Calculated properties

Task: estimate the r²SCAN+U result for rhombohedral CrO$_{24}$P$_6$Sb$_3$ in R3 (at 300 K).
Answer: cubic forces at classical thermal displacements percent of harmonic 13, four phonon percent of heat carrying phonons scattering 26 and tunnelling percent of conductivity 28

Q: What does r²SCAN give for tetragonal AgScTi in P4/nmm?
A: The net moment is 0.00 μB per atom.

Task: estimate the r²SCAN+rVV10 result for monoclinic C$_8$H$_{12}$Cl$_4$N$_4$Sn in P2$_1$/c.
Answer: energy above hull 279 meV/atom, cohesive energy 4.28 eV/atom, density 2.12 g/cm³ and formation energy with spin-orbit coupling -0.224 eV/atom

Q: What does r²SCAN+SOC give for electrons in Zr2Al4C5 in R-3m (remark: The undoped crystal's own electrons and holes change the coefficient by 10 μV/K or more up to 10²¹ per cm³ at 300 K, up to 10²¹ at 600 K and up to 10²¹ at 900 K, and the second set's often at heavier doping and lower temperature too. Those values hang on the overlap, and on giving electrons and holes the same relaxation time. r2SCAN can close a real gap. HSE06 gives these bands no gap)?
A: The highest power factor over relaxation time (300 K) is 0.16 ×10¹⁰ W/(m K² s), the highest power factor over relaxation time (600 K) is 0.60 ×10¹⁰ W/(m K² s) and the highest power factor over relaxation time (900 K) is 1.4 ×10¹⁰ W/(m K² s).

Q: What does PBEsol give for orthorhombic Fe$_3$Ni$_2$ (100) in Pmna (4.0 Å film)?
A: The density of states within about 0.2 eV of the Fermi level is 1.153 states/eV per atom, the spin polarisation near the Fermi level is -65.74 % and the largest spin moment on one atom is 2.769 μB.

Q: What does r²SCAN with HSE06 band edges give for a fluorine atom occupying an oxygen lattice site ($\mathrm{F_{O}}$) in monoclinic ordered Hg$_{0.5}$Cd$_{0.5}$O in C2/m (in equilibrium with the phases into which the crystal would decompose) (remark: further charges may be stable; The perfect crystal gains by a distortion that a defect or a carrier set off in another calculation, so it is probably unstable at 0 K, and these numbers are for the undistorted form)?
A: The formation energy with Fermi level at valence band top (charge -1) is 3.16 eV.

Task: estimate the diffusion Monte Carlo on cohesion (with LDA's fixed nodes, against r²SCAN) result for rhombohedral aluminum carbide.
Answer: correction by diffusion Monte Carlo to the cohesive energy -0.03 eV per atom

Q: What does r²SCAN with independent particles and HSE06's gap give for monoclinic BaCs$_2$Se$_5$Ti in P2$_1$ (gap: HSE06, wavelength: 589, thickness: 500)?
A: The spread of the onset of absorption between polarisations is 0.20 eV, the absorption coefficient at 589 nm is 4.80 per μm, the limiting solar efficiency of a film 500 nm thick is 25.0 % and the electronic permittivity by independent particles is 6.27.

Task: estimate the r²SCAN result for the neutral antimony vacancy ($\mathrm{V_{Sb}}$) (site 5 of 7) in triclinic Al$_2$In$_5$Sb$_7$ in P1 (42-atom cell).
Answer: mean outward shift of the defect site's first shell of neighbours -0.478 Å and largest shift of a host atom 0.581 Å

Task: estimate the r²SCAN result for tetragonal Au$_4$InSi$_3$Sr$_2$ in P-4m2.
Answer: plasma frequency 5.33 eV, rms Fermi velocity 7.72 ×10⁵ m/s, resistivity times mean free path 13.9 ×10⁻¹⁶ Ω m², lowest plasma frequency 4.95 eV, highest plasma frequency 5.52 eV and resistivity times mean free path along best axis 12.8 ×10⁻¹⁶ Ω m²

Task: estimate the r²SCAN+rVV10 result for orthorhombic BrIn$_5$Se$_5$ in Pmn2$_1$.
Answer: nearest neighbours (In–Se) 2.66 Å and nearest neighbours (In–Br) 2.94 Å

Task: estimate the r²SCAN result for orthorhombic BiPd$_2$Sn in Pmmn.
Answer: bulk modulus 107 GPa

Q: What does r²SCAN give for Ni5IrZn4 in P4/mmm?
A: The plasma frequency is 5.17 eV, the rms Fermi velocity is 4.75 ×10⁵ m/s, the resistivity times mean free path is 10.2 ×10⁻¹⁶ Ω m², the lowest plasma frequency is 5.08 eV, the highest plasma frequency is 5.21 eV and the resistivity times mean free path along best axis is 9.61 ×10⁻¹⁶ Ω m².

Task: estimate the r²SCAN result for monoclinic Ni$_5$Pt$_5$V$_2$ in C2/m (remark: metallic, and in good metals electrons carry most of the heat).
Answer: bulk over shear modulus 2.28, longitudinal sound speed 4.91 km/s, transverse sound speed 2.58 km/s, mean sound speed 2.89 km/s, Debye temperature 366 K and minimum lattice thermal conductivity 1.0 W/(m K)

Task: estimate the r²SCAN+rVV10 shifted to the HSE06 gap result for TaSe2 in Fmm2.
Answer: refractive index at long wavelengths 4.59, electronic permittivity 21.1, refractive index at 589 nm 2.86, birefringence at long wavelengths 1.946, birefringence at 589 nm 0.547 and onset of direct absorption at 1 per μm 0.59 eV

Task: estimate the BLYP result for tetragonal CuMg$_4$Pt in I422.
Answer: lowest optical phonon at the zone centre (negative if imaginary) 104.8 cm⁻¹

Q: What does r²SCAN give for YZn4 in Cmcm?
A: The field gradient Vzz (Y) is 2.22 ×10²¹ V/m² and the field gradient's asymmetry (Y) is 0.59.

Task: estimate the a dielectric-dependent hybrid+SOC result for the β-Al$_{1.5}$In$_{0.25}$Ga$_{0.25}$O$_3$/β-Al$_{0.75}$In$_{0.5}$Ga$_{0.75}$O$_3$ heterojunction, (001) orientation, at the in-plane lattice constant of β-Al$_{1.5}$In$_{0.5}$O$_3$.
Answer: electron barrier from the first layer into the second -0.811 eV, calculated first layer's gap 6.207 eV and calculated second layer's gap 4.994 eV

Q: What does r²SCAN+rVV10 shifted to the HSE06 gap give for C17H17NO4Zn in C2?
A: The onset of direct absorption at 1 per μm is 5.54 eV, the calculated onset above band gap is 0.39 eV, the onset of direct absorption at 10 per μm is 5.92 eV, the direct absorption at 589 nm is 0.00 per μm and the efficiency of an ideal solar cell 0.5 μm thick by direct absorption is 0.0 %.

Task: estimate the r²SCAN result for tetragonal Co$_2$Zn in I4/mmm.
Answer: colour CIELAB (L*) 85, colour CIELAB (a*) -2, colour CIELAB (b*) 10 and colour CIELAB (C*) 10

Q: What does PBEsol give for CaRhCl6 in R-3 (+1.12% shear strain between [0001] and [11-20])?
A: The calculated band gap is 0.00 eV.

Q: What does r²SCAN+rVV10 give for hexagonal germanium monosulfide in P6$_3$mc (at 600 K)?
A: The frequency below which heat is carried (50%) is 63 cm-1 and the frequency below which heat is carried (90%) is 113 cm-1.

Task: estimate the r²SCAN+rVV10 result for tetragonal AsBaNb in P4/nmm.
Answer: field gradient Vzz (Ba) -9.88 ×10²¹ V/m², field gradient's asymmetry (Ba) 0.00, quadrupole coupling size (Ba) 56.4 MHz, highest NQR line (Ba) 28.2 MHz, field gradient Vzz (Nb) 3.95 ×10²¹ V/m² and field gradient's asymmetry (Nb) 0.00

Q: What does r²SCAN+rVV10 give for orthorhombic tin selenide in Cmcm?
A: The field gradient Vzz (Sn) is -15.2 ×10²¹ V/m², the field gradient's asymmetry (Sn) is 0.86, the field gradient Vzz (Se) is 1.89 ×10²¹ V/m² and the field gradient's asymmetry (Se) is 0.43.